Simulation summary

| Compound | Symmetry | Theory | Result |
|---|---|---|---|
| BaMgPd | Cmcm, #63 | r²SCAN+rVV10 | imaginary part of the interband dielectric function at 3 eV 7.4; imaginary part of the interband dielectric function at 5 eV 3.0 |
| CaPd2Ag | P4/mmm, #123 | r2SCAN | imaginary part of the interband dielectric function at 3 eV 13; imaginary part of the interband dielectric function at 5 eV 5.6 |
| HfNbSnC | P6_3mc, #186 | r2SCAN | imaginary part of the interband dielectric function at 3 eV 14; imaginary part of the interband dielectric function at 5 eV 11 |
| PtCu2Sn8 | C2/m, #12 | r2SCAN | imaginary part of the interband dielectric function at 0.5 eV 90; imaginary part of the interband dielectric function at 0.75 eV 74; imaginary part of the interband dielectric function at 1 eV 65; imaginary part of the interband dielectric function at 1.25 eV 51; imaginary part of the interband dielectric function at 1.5 eV 44; imaginary part of the interband dielectric function at 2 eV 27 |